{"compound": "BaCaMn4As4", "space_group": "Pm", "method": "PET-OMat-S (machine-learned potential)", "remark": "not the ground state", "volume of the unit cell [Å³]": 202.8, "number of formula units Z": 1}
{"compound": "ZnGa2SnN4", "space_group": "Pc", "method": "r²SCAN+rVV10", "unit cell volume [Å³]": 196.3, "number of atoms in the cell": 16}
{"compound": "Ba2LaGaTe5", "space_group": "Cmc21", "method": "r²SCAN+rVV10", "unit cell volume [Å³]": 1321, "number of atoms in the cell": 36}
{"compound": "V2Ag2C", "space_group": "R-3m", "method": "r²SCAN", "conventional cell volume (hexagonal axes) [Å³]": 202.7, "number of atoms in the cell": 15}
{"compound": "InAlN2", "space_group": "Pmc21", "method": "r²SCAN", "unit cell volume (8 atoms) [Å³]": 102.1}
{"compound": "Ag2Rh5", "space_group": "I4/mmm", "method": "PET-OMat-S (machine-learned potential)", "volume of the conventional unit cell (Z = 2) [Å³]": 210.9}
{"compound": "K3Co2Cl7", "space_group": "I4/mmm", "method": "GGA-PBE", "conventional cell volume (Z = 2) [Å³]": 601.8, "volume per atom [Å³]": 25.08}
{"compound": "Sb2Se2Te", "space_group": "Cm", "method": "r²SCAN+D4+SOC", "cell volume V [Å³]": 291.5, "number of formula units Z": 2}
{"compound": "AlB3As4", "space_group": "Cm", "method": "PET-OMat-S (machine-learned potential)", "cell volume [Å³]": 259.9, "number of atoms in the cell": 16}
{"compound": "LuNbSe4", "space_group": "C2/c", "method": "N12", "conventional cell volume [Å³]": 558.3, "number of formula units Z": 4}
{"compound": "Ga3AlSb4", "space_group": "P3m1", "method": "GGA-PBEsol", "volume of the unit cell [Å³]": 229.3, "number of atoms in the cell": 8, "volume per atom [Å³]": 28.66}
{"compound": "Na2UTiO6", "space_group": "P21/c", "method": "r²SCAN", "cell volume (20 atoms) [Å³]": 243.8}
{"compound": "LiFePd2", "space_group": "P4/mmm", "method": "r²SCAN", "cell volume [Å³]": 53.88, "number of atoms in the cell": 4, "volume per atom [Å³]": 13.47}
{"compound": "FrMnF6", "space_group": "Pbca", "method": "r²SCAN+U", "unit cell volume [Å³]": 569.6, "number of formula units Z": 4}
{"compound": "WMoS2Te2", "space_group": "P3m1", "method": "DFT-LDA", "conventional cell volume [Å³]": 120.7, "number of formula units Z": 1}
{"compound": "PbHg3Te4", "space_group": "P-43m", "method": "DFT-LDA", "volume of the conventional unit cell [Å³]": 292.3, "number of formula units Z": 1, "volume per atom [Å³]": 36.54}